Ti₅TaIn₂ [I4/mmm] by DFT (r2SCAN) => magnitude of the Ta spin magnetic moment with spin-orbit coupling 0.21 μ_B
MnFeGa [Pnma] by DFT (r2SCAN) => Mn 3d orbital occupancy per atom 5.7, Mn 3d-band center vs. EF (occupied states) -2.51 eV, Fe 3d orbital occupancy per atom 6.8, Fe 3d-band center vs. EF (occupied states) -2.41 eV, Ga 4s orbital occupancy per atom 1.3, Ga 4s-band center vs. EF (occupied states) -7.29 eV
Ba₂Ca₂Bi₂O [I4/mmm] by r2SCAN+rVV10 => ΔE_hull 0.0 meV/atom, E_coh 4.21 eV atom⁻¹, ρ 6.04 g/cm3, ΔEf with SOC -1.791 eV atom⁻¹
Y₅Pt₂Sb [I4/mcm] by DFT (r2SCAN) => antimony electric field gradient (Vzz) 0.40 ×10²¹ V/m², EFG asymmetry parameter η at the Sb site 0.00, modulus of the antimony nuclear quadrupole coupling e²Qq/h 5.28 MHz, highest Sb NQR frequency 1.58 MHz
Hf₄CoP [P4/mcc], (001) facet, top layer half a plane of CoP, then 4 Hf by DFT (r2SCAN) => average surface stress (fxx + fyy)/2 (positive in tension) 1.1 N/m
crystalline Ru₃Ni/ZrO₂ stack, with 7 interfacial O atoms per nm² by r2SCAN with HSE06 band edges (remark: a learned potential made the glass; doubtful) => p-type barrier height 2.559 eV
Hf₅S₃Se₅Te₂ [P3m1], ε_biax = +3% in the (0001) plane by r2SCAN+D3(BJ) (remark: without LO-TO splitting) => ω_max(Γ) 294 cm-1
Sc₂InGaO₆ [P3̄m1], -3% axial strain in the [0001] direction by MACE-MPA-0 (machine-learned potential) => atomic volume 12.4 Å³/atom
Mo4Rh3Ir2 [C2/m] by DFT (r2SCAN) => molybdenum 4d density of states at the Fermi energy per eV per molybdenum atom 0.76, rhodium 4d density of states at the Fermi energy per eV per rhodium atom 0.50, iridium 5d density of states at the Fermi energy per eV per iridium atom 0.47
Ti₃AlN(100) on top of TlBiS₂(0001), fit 2 by r2SCAN+rVV10 => shortest distance across the interface 2.45 Å, interface dipole potential 0.678 eV
Mg₂SiO₄ [P3̄m1], ε_biax = -2.4% in the (0001) plane by hybrid DFT (HSE06) => εzz (z normal to the (0001) plane) 0.890 %
Hf₄AlSnC₂ [P6̄m2] by DFT (r2SCAN) => K0 147 GPa